Within r²SCAN, Mg3CrN3 (space group Cmcm) is found to have a calculated direct gap Eg^dir of 0.68 eV.